Ni<sub>3</sub>In<sub>2</sub>Se<sub>2</sub> shandite
functional: r2SCAN
cell volume (hexagonal axes): 360.0 Å³
number of formula units Z: 3

A15 Nb<sub>3</sub>Ir
functional: LDA
cell volume V (Z = 2): 131.7 Å³

delafossite PdCoO<sub>2</sub> [R-3m]
functional: PBEsol
volume of the unit cell (hexagonal axes, 12 atoms): 121.0 Å³

Cu<sub>7</sub>Rh<sub>2</sub>O<sub>8</sub> [C2/m]
functional: r2SCAN
volume of the unit cell (Z = 2): 426.4 Å³